DFT results

* Nb2AlB6 (space group P6/mmm): r²SCAN Drude plasma energy ħΩ_p 5.66 eV, vF,rms 6.26 ×10⁵ m/s, ρλ 10.5 ×10⁻¹⁶ Ω m², lowest Drude plasma frequency 4.95 eV, highest plasma frequency ωp in any direction 5.98 eV, resistivity–mean free path product along the best axis 9.19 ×10⁻¹⁶ Ω m²
* Sr4AgSn3 (space group Pmm2): r²SCAN Drude plasma energy ħΩ_p 2.07 eV, vF,rms 3.80 ×10⁵ m/s, ρλ 48.1 ×10⁻¹⁶ Ω m², lowest Drude plasma frequency 0.94 eV, highest plasma frequency ωp in any direction 2.71 eV, resistivity–mean free path product along the best axis 28.3 ×10⁻¹⁶ Ω m²
* Bi2GaCa (space group #129): r²SCAN+rVV10 Drude plasma energy ħΩ_p 5.47 eV, vF,rms 10.3 ×10⁵ m/s, ρλ 18.3 ×10⁻¹⁶ Ω m², lowest Drude plasma frequency 1.85 eV, highest plasma frequency ωp in any direction 6.58 eV, resistivity–mean free path product along the best axis 12.9 ×10⁻¹⁶ Ω m²
* CaPt4Zn8 (space group I4/mmm): r²SCAN Drude plasma energy ħΩ_p 5.72 eV, vF,rms 7.63 ×10⁵ m/s, ρλ 12.2 ×10⁻¹⁶ Ω m², lowest Drude plasma frequency 4.50 eV, highest plasma frequency ωp in any direction 6.24 eV, resistivity–mean free path product along the best axis 10.3 ×10⁻¹⁶ Ω m²
* Ra4KF10 (space group #87): r²SCAN Drude plasma energy ħΩ_p 0.42 eV, vF,rms 0.31 ×10⁵ m/s, ρλ 94.7 ×10⁻¹⁶ Ω m², lowest Drude plasma frequency 0.39 eV, highest plasma frequency ωp in any direction 0.46 eV, resistivity–mean free path product along the best axis 82.0 ×10⁻¹⁶ Ω m²
* Hf2TiInB (space group P4/mmm): r²SCAN Drude plasma energy ħΩ_p 0.97 eV, vF,rms 2.52 ×10⁵ m/s, ρλ 145 ×10⁻¹⁶ Ω m², lowest Drude plasma frequency 0.73 eV, highest plasma frequency ωp in any direction 1.07 eV, resistivity–mean free path product along the best axis 127 ×10⁻¹⁶ Ω m²
* Au12Cu6Ge (space group #148): r²SCAN Drude plasma energy ħΩ_p 5.09 eV, vF,rms 7.44 ×10⁵ m/s, ρλ 15.0 ×10⁻¹⁶ Ω m², lowest Drude plasma frequency 4.61 eV, highest plasma frequency ωp in any direction 5.32 eV, resistivity–mean free path product along the best axis 13.9 ×10⁻¹⁶ Ω m²
* AuPdNi (space group #129): r²SCAN Drude plasma energy ħΩ_p 6.31 eV, vF,rms 6.54 ×10⁵ m/s, ρλ 9.24 ×10⁻¹⁶ Ω m², lowest Drude plasma frequency 5.91 eV, highest plasma frequency ωp in any direction 6.50 eV, resistivity–mean free path product along the best axis 8.35 ×10⁻¹⁶ Ω m²